Computed values

VMg2N3 (space group No. 36), antisite Mg on the vanadium sublattice by r2SCAN with HSE06 band edges → number of singly occupied orbitals in the +3 charge state 0.00, number of singly occupied orbitals in the +2 charge state 1, number of singly occupied orbitals in the -2 charge state 1, number of singly occupied orbitals in the -3 charge state 0.00
MgCd3Te4 (space group I-42m), In on Cd's site, site 2b at 0 0 0.5 by r2SCAN+rVV10 with HSE06 band edges (remark: further charges may be stable) → number of singly occupied orbitals in the +1 charge state 0.00, number of singly occupied orbitals in the 0 charge state 1
GaSc3O6 (space group No. 148), native O interstitial by r2SCAN with HSE06 band edges (remark: further charges may be stable) → number of singly occupied orbitals in the +1 charge state 1, number of singly occupied orbitals in the 0 charge state 0.00, number of singly occupied orbitals in the -2 charge state 0.00
tellurium trioxide (space group No. 167), native O interstitial by r2SCAN with HSE06 band edges → number of singly occupied orbitals in the +1 charge state 1, number of singly occupied orbitals in the 0 charge state 0.00
indium gallium zinc oxide (space group No. 160), Zn-site Re by r2SCAN with HSE06 band edges (remark: further charges may be stable) → number of singly occupied orbitals in the +5 charge state 0.00, number of singly occupied orbitals in the +4 charge state 1, number of singly occupied orbitals in the +3 charge state 2, number of singly occupied orbitals in the +2 charge state 1
Ca2Ge7O16 (space group No. 117), antisite Ge on the Ca sublattice by r2SCAN with HSE06 band edges (remark: further charges may be stable) → number of singly occupied orbitals in the +2 charge state 0.00, number of singly occupied orbitals in the +1 charge state 1, number of singly occupied orbitals in the 0 charge state 0.00
LaSiP3 (space group No. 14), P-site C, 4e site (0.16, 0.06, 0.46) by r2SCAN with HSE06 band edges (remark: further charges may be stable) → number of singly occupied orbitals in the 0 charge state 1, number of singly occupied orbitals in the -1 charge state 0.00
AlHg2CuTe4 (space group No. 31), antisite Cu on the Al sublattice by r2SCAN+rVV10 with HSE06 band edges → number of singly occupied orbitals in the -1 charge state 1, number of singly occupied orbitals in the -2 charge state 0.00
MoZnBa2O6 (space group No. 225), Ba-site K by r2SCAN with HSE06 band edges → number of singly occupied orbitals in the +1 charge state 0.00, number of singly occupied orbitals in the 0 charge state 1, number of singly occupied orbitals in the -1 charge state 0.00
GaCd2AgS4 (space group No. 31), Ga-site Mg by r2SCAN with HSE06 band edges → number of singly occupied orbitals in the 0 charge state 1, number of singly occupied orbitals in the -1 charge state 0.00
yttrium molybdate (space group No. 32), O-site N, Wyckoff position 4c at (0.01, 0.37, 0.43) by r2SCAN with HSE06 band edges → number of singly occupied orbitals in the +1 charge state 2, number of singly occupied orbitals in the 0 charge state 1, number of singly occupied orbitals in the -1 charge state 0.00
MgSrSi (space group No. 62), Mg-site vanadium by r2SCAN with HSE06 band edges → number of singly occupied orbitals in the +1 charge state 2, number of singly occupied orbitals in the 0 charge state 3
RuPS (space group No. 14), H in an interstitial position by r2SCAN with HSE06 band edges → number of singly occupied orbitals in the +1 charge state 0.00, number of singly occupied orbitals in the 0 charge state 1, number of singly occupied orbitals in the -1 charge state 0.00
antifluorite sodium sulfide (space group No. 225), native S interstitial by r2SCAN with HSE06 band edges (remark: further charges may be stable) → number of singly occupied orbitals in the +2 charge state 0.00, number of singly occupied orbitals in the +1 charge state 1, number of singly occupied orbitals in the 0 charge state 0.00, number of singly occupied orbitals in the -2 charge state 0.00
CaMgAsO4F (space group No. 15), missing Mg atom by r2SCAN with HSE06 band edges → number of singly occupied orbitals in the +2 charge state 2, number of singly occupied orbitals in the -1 charge state 1, number of singly occupied orbitals in the -2 charge state 0.00
CdAlSbTe (space group R3m), Cd vacancy by r2SCAN+rVV10 with HSE06 band edges (remark: further charges may be stable) → number of singly occupied orbitals in the -1 charge state 1, number of singly occupied orbitals in the -2 charge state 0.00